Simulation summary

Calculations on hexagonal KScO2 [P6_3/mmc, no. 194] with DD-RSH-CAM yield an onset energy of strong light absorption (abs. coeff. 10/μm) of 7.843 eV, a reflectivity at 589 nm of 7.701 %, a RI at 589 nm of 1.768, an optical constant k at λ = 589 nm of 0.000, a RI at 193 nm of 2.011 and an optical constant k at λ = 193 nm of 0.000. Calculations on orthorhombic Hg3PbS2Se2 [Cmm2, no. 35] with B1WC yield an onset energy of strong light absorption (abs. coeff. 10/μm) of 2.146 eV, a reflectivity at 589 nm of 30.47 %, a RI at 589 nm of 3.402, an optical constant k at λ = 589 nm of 0.437, a RI at 193 nm of 1.679 and an optical constant k at λ = 193 nm of 1.789. With HSE06 hybrid DFT, we obtain for Pb5SnS3Te3 [P3m1] an onset energy of strong light absorption (abs. coeff. 10/μm) of 1.571 eV, a reflectivity at 589 nm of 55.88 %, a RI at 589 nm of 6.095, an optical constant k at λ = 589 nm of 2.218, a RI at 193 nm of 1.027 and an optical constant k at λ = 193 nm of 1.542. Calculations on tetragonal K2Na2PoTe [P4/nmm, no. 129] (2/2 superlattice) with DFT (PBEsol) yield an onset energy of strong light absorption (abs. coeff. 10/μm) of 2.798 eV, a reflectivity at 589 nm of 19.94 %, a RI at 589 nm of 2.585, an optical constant k at λ = 589 nm of 0.252, a RI at 193 nm of 0.945 and an optical constant k at λ = 193 nm of 1.587.